We ran PET-MAD-S 1.6 (machine-learned potential) on ZnBiF6 (R-3, rhombohedral) (remark: doubtful: it relaxed to a cell whose proportions differ from the given one's by over 8%) and found that its unit cell volume (hexagonal axes) is 349.6 Å³, its number of atoms in the cell is 24 and its volume per atom is 14.56 Å³.
We ran MACE-MPA-0 (machine-learned potential) on SiWO5 (I4mm, tetragonal) and found that its unit cell volume is 214.2 Å³ and its number of formula units Z is 2.
We ran r²SCAN+rVV10 on AlCl3 (C2/m) and found that its unit cell volume (16 atoms) is 352.8 Å³.
We ran r2SCAN on NaBiCl4 (P21/c) and found that its unit cell volume (Z = 2) is 343.9 Å³ and its volume per atom is 28.66 Å³.
When USbSe (P4/nmm, tetragonal) is calculated with MACE-MPA-0 (machine-learned potential), the unit cell volume (6 atoms) is 149.6 Å³.
We ran AM05 on KSrSb (P4/nmm, tetragonal) and found that its unit cell volume is 259.5 Å³, its number of atoms in the cell is 6 and its volume per atom is 43.25 Å³.
When Ni6ZnSn (P-6m2, hexagonal) is calculated with r2SCAN, the unit cell volume (Z = 1) is 95.05 Å³.
We ran LDA on diamond cubic Si (Fd-3m) and found that its unit cell volume (8 atoms) is 158.0 Å³.
We ran r2SCAN on La3NiO4 (P-3m1, trigonal) and found that its unit cell volume (Z = 8) is 1060 Å³.
When TiTaWCo (F-43m) is calculated with MACE-MPA-0 (machine-learned potential), the unit cell volume is 243.3 Å³ and the number of formula units Z is 4.
We ran r2SCAN on Mg3RuO5 (Imma) and found that its unit cell volume is 1519 Å³ and its number of formula units Z is 16.
We ran r²SCAN+rVV10 on NaC6H3O5N2·H2O (C2, monoclinic) and found that its unit cell volume is 776.8 Å³ and its number of formula units Z is 4.
We ran r2SCAN on NaLaTe2 (R3m, rhombohedral) and found that its unit cell volume (hexagonal axes) is 431.2 Å³, its number of formula units Z is 3 and its volume per atom is 35.94 Å³.
We ran PBEsol on TaMoN2 (P3m1, trigonal) and found that its unit cell volume (Z = 2) is 81.88 Å³ and its volume per atom is 10.23 Å³.
When LuGa3O6 (Cm, monoclinic) is calculated with MACE-MPA-0 (machine-learned potential), the unit cell volume is 250.4 Å³ and the number of formula units Z is 2.
We ran HSE06 on Cd2HgZn2Se5 (R3m) and found that its unit cell volume (hexagonal axes) is 801.3 Å³ and its number of formula units Z is 3.
When Pa2N2Po (I4/mmm, tetragonal) is calculated with r2SCAN, the unit cell volume is 204.2 Å³, the number of formula units Z is 2 and the volume per atom is 20.42 Å³.
When Pb2YSbO6 (C2/c, monoclinic) is calculated with HSE06, the unit cell volume is 578.0 Å³ and the number of formula units Z is 4.
We ran MACE-MPA-0 (machine-learned potential) on Be3Zn3Se3Te2S (P31m, trigonal) and found that its unit cell volume is 262.1 Å³ and its number of atoms in the cell is 12.
When cesium platinum iodide (Cs2PtI6) (Fm-3m, cubic) is calculated with PBEsol, the unit cell volume (Z = 4) is 1437 Å³.
We ran r2SCAN on ZrNbSe (P4/nmm, tetragonal) and found that its unit cell volume is 124.6 Å³, its number of atoms in the cell is 6 and its volume per atom is 20.76 Å³.
When Ti6C (P-31m) is calculated with PBEsol, the unit cell volume (7 atoms) is 107.4 Å³.
We ran PBEsol on ordered Cs0.75Rb0.25I (Im-3m, cubic) and found that its unit cell volume is 719.0 Å³, its number of atoms in the cell is 16 and its volume per atom is 44.94 Å³.
We ran PET-OMat-S (machine-learned potential) on Mo2RuNi (P4/mmm, tetragonal) and found that its unit cell volume (Z = 1) is 55.69 Å³.
When CoBe2 (Cmcm, orthorhombic) is calculated with r2SCAN, the unit cell volume (12 atoms) is 99.12 Å³.
When Sn4P3S (Pm-3m, cubic) is calculated with r2SCAN, the unit cell volume (Z = 1) is 177.0 Å³.
When Mg3Sn2ZnO6 (P4mm, tetragonal) is calculated with r²SCAN+D3(BJ), the unit cell volume is 188.1 Å³, the number of formula units Z is 1 and the volume per atom is 15.67 Å³.
When Ag2OF (P2/m, monoclinic) is calculated with r2SCAN, the unit cell volume (Z = 2) is 113.7 Å³.
When NiAuPd2In2 (P3m1, trigonal) is calculated with SevenNet-0 (machine-learned potential), the unit cell volume (Z = 1) is 100.5 Å³.
When TiPtAl2 (P4/mmm, tetragonal) is calculated with PET-OMAD-S (machine-learned potential), the unit cell volume is 59.23 Å³ and the number of atoms in the cell is 4.
We ran PET-OMat-S (machine-learned potential) on YCrO3 (Pnma) (remark: not the ground state) and found that its unit cell volume is 227.6 Å³, its number of atoms in the cell is 20 and its volume per atom is 11.38 Å³.
When K2BaZn3F12 (R-3m, rhombohedral) is calculated with r2SCAN, the unit cell volume (hexagonal axes, 54 atoms) is 814.3 Å³ and the volume per atom is 15.08 Å³.